Simulation summary

compound; space group; case; method; remark; result
Zr4NiPtGe2Si2; Cm; -; r2SCAN; -; "density of states within about 0.4 eV of the Fermi level 0.463 states/eV per atom; shear modulus (Hill average) 82.52 GPa; Young's modulus (Hill average) 211.6 GPa; energy of mixing from Zr2NiGeSi and Zr2PtGeSi in the C2/m structure 5.396 meV/atom; Poisson's ratio (Hill average) 0.282; longitudinal speed of sound in a polycrystal 5.816 km/s"
Ba2CaWO6; Fm-3m; electron transport; HSE06 with spin–orbit coupling; -; "Seebeck coefficient at 900 K (doping 1e+18 per cm³) -744 μV/K; Seebeck coefficient at 900 K (doping 1e+19 per cm³) -546 μV/K; Seebeck coefficient at 900 K (doping 1e+20 per cm³) -349 μV/K; Seebeck coefficient at 900 K (doping 1e+21 per cm³) -163 μV/K"
a-In2O3–SnO2 (41.8 mol% In2O3, 58.2 mol% SnO2); -; -; r²SCAN with HSE06's shift; a learned potential made the glass; refractive index at 633 nm 2.112
LaPd2Al9; I41/amd; -; r2SCAN; -; "mean Bader charge (La) 1.34 e; mean Bader charge (Pd) -3.02 e; mean Bader charge (Al) 0.52 e"